Calculated properties

r2SCANh predicts that CaTiTeO6 in P312 has a net magnetic moment of 0.00 μB/formula unit.
DFT (r2SCAN) gives lithium zinc nitride (Li7Zn8N8) in F-43m a magnetic moment per formula unit of 0.00 μB.
PBE+U gives iron tin bismuth oxide (Fe2SnBi3O8) in Ama2 (remark: another spin order may be lower) a total magnetic moment per formula unit of 0.99 μB.
DFT (r2SCAN) predicts that nickel silver oxide (Ni3AgO) in Pm-3m has a total spin moment of 0.00 μB/formula unit.
DFT (r2SCAN) gives LiNO3 in P4332 a net moment of 0.00 μB/formula unit.
r2SCAN+U gives magnesium cobalt fluoride (MgCoF5) in P21/c a total spin moment of 0.00 μB per formula unit.
DFT (PBE) gives the Co-Fe compound Co3Fe in Pm-3m a total magnetic moment of 7.46 μB/formula unit.
LAK gives the Co-Cu compound CoCu in P-6m2 a total spin moment per formula unit of 1.80 μB.
DFT (PBE) predicts that L10 MnNi has a net magnetisation of 0.00 μB per formula unit.
DFT (r2SCAN) predicts that the Rh-Pb compound Rh3Pb in Pm-3m has a net moment of 0.00 μB/formula unit.
DFT (PBE) gives CdI2-type VCl2 (remark: in its own antiferromagnetic order) a total magnetic moment per formula unit of 0.00 μB.
DFT (r2SCAN) gives zirconium nickel silicide (Zr3Ni6Si2) in Im-3m (remark: the magnetic order is undecided) a net magnetic moment of 0.9 μB/formula unit.